First-principles data

DFT-PBEsol gives Cr3Re4 in I4/mmm a conventional cell volume of 184.3 Å³ and a number of formula units Z of 2.
PET-OMat-S (machine-learned potential) gives MgSc₂Sn₂ in P4/mbm a conventional cell volume of 236.0 Å³, a number of atoms in the cell of 10 and a volume per atom of 23.60 Å³.
DFT-r2SCAN gives Al₇InO₁₂ in Pm a conventional cell volume of 224.8 Å³ and a number of formula units Z of 1.
PBE+U gives O₁₂V₂Y₅ in C2/m a conventional cell volume of 493.2 Å³ and a number of atoms in the cell of 38.
DFT-PBEsol predicts that BeCdMg₄Te₆ in Cm has a conventional cell volume of 751.5 Å³, a number of atoms in the cell of 24 and a volume per atom of 31.31 Å³.
DFT-PBEsol predicts that VP4 in C2/c has a conventional cell volume of 306.1 Å³ and a number of formula units Z of 4.
optPBE-vdW gives KO₃Ru in P2₁/m a conventional cell volume of 146.4 Å³ and a number of formula units Z of 2.
r2SCAN+rVV10 gives Al₃Gd₄Nb₂O₁₆Tl in P2₁/c a conventional cell volume (52 atoms) of 620.9 Å³.
DFT (LDA) predicts that NiSi₂ZnZr in I-4m2 has a conventional cell volume of 138.6 Å³, a number of formula units Z of 2 and a volume per atom of 13.86 Å³.
MS-PBEl gives CoInSn in F-43m a conventional cell volume (Z = 4) of 230.2 Å³.
DFT-r2SCAN gives barium metaantimonate (BaSb₂O₆) in P-31m a conventional cell volume of 142.5 Å³ and a number of atoms in the cell of 9.
DFT-PBEsol predicts that C₂HfW₂ in R-3m has a conventional cell volume (hexagonal axes) of 182.3 Å³, a number of formula units Z of 3 and a volume per atom of 12.15 Å³.
r2SCAN+rVV10 gives AsBa₄BiO in Cmcm a conventional cell volume (Z = 4) of 976.4 Å³ and a volume per atom of 34.87 Å³.
DFT-PBEsol gives RbInO2 in R3m a conventional cell volume (hexagonal axes) of 184.2 Å³, a number of atoms in the cell of 12 and a volume per atom of 15.35 Å³.
r2SCAN+U predicts that Al₄BeNiO₈ in P6₃mc has a conventional cell volume (Z = 2) of 246.7 Å³.
PET-OMat-S (machine-learned potential) predicts that CoNb₂Ta₂ in I4/mmm has a conventional cell volume (10 atoms) of 166.8 Å³.
DFT-r2SCAN predicts that Ag₂Cl₉Cs₃Pb₂ in Cmce has a conventional cell volume of 2122 Å³ and a number of formula units Z of 4.
DFT-HSE06 gives Al₂BGa₃La₆O₂₄Sc₄ in I-4 a conventional cell volume (Z = 4) of 2042 Å³.
DFT-PBE gives KNa₅O₃ in P3m1 a conventional cell volume of 147.7 Å³, a number of formula units Z of 1 and a volume per atom of 16.41 Å³.
optB88-vdW predicts that TaV2N3 in R32 has a conventional cell volume (hexagonal axes, Z = 3) of 170.6 Å³.
DFT (LDA) gives Sc₂Se₄Sn in R-3m a conventional cell volume (hexagonal axes, 21 atoms) of 501.5 Å³.
DFT-r2SCAN gives titanium disulphide (TiS₂) in Pca2₁ a conventional cell volume of 209.2 Å³ and a number of atoms in the cell of 12.
DFT-PBE gives TaCuS2 in P63mc a conventional cell volume of 131.6 Å³ and a number of formula units Z of 2.
DFT-PBEsol gives Ag3AuSn4Sb4 in Pc a conventional cell volume of 586.7 Å³ and a number of formula units Z of 2.